1. C2H2KN9 (P21/c): r2SCAN+rVV10 electrons per atom (filled shells, H 1s) 0.5, band centre from the valence band top (filled shells, H 1s) -7.87 eV
2. tetragonal Ba2ZrO4(001)/tetragonal CdSiAs2(101): r2SCAN+rVV10 work of separation 0.493 J/m², shortest distance across 2.15 Å, interface dipole -1.32 eV
3. hexagonal KVSe2 (P63/mmc, #194): MACE-MPA-0 (machine-learned potential) lowest optical phonon at the zone centre (negative if imaginary) 36.50 cm⁻¹
4. baddeleyite (zirconia), +1.5% shear strain between [010] and [100]: HSE06 mean electron effective mass 1.57 m_e
5. orthorhombic C6H10N2O4 (Ibam, #72), at 6 GPa: r2SCAN+D3(BJ) hole mass (harmonic mean over directions) 4.710 m_e
6. orthorhombic AgBiOF2 (Cmcm, #63): r2SCAN formation energy -1.66 eV/atom
7. tetragonal TaO2(100) deposited on orthorhombic LaBO3(100), lattice match 4: r2SCAN+rVV10 with HSE06 band edges (remark: this method failed a lab check: a barrier's change between two metals on one substrate) electron barrier 2.22 eV, hole barrier 4.52 eV
8. monoclinic VB2O4 (C2/c, #15): r2SCAN+U theoretical band gap 3.66 eV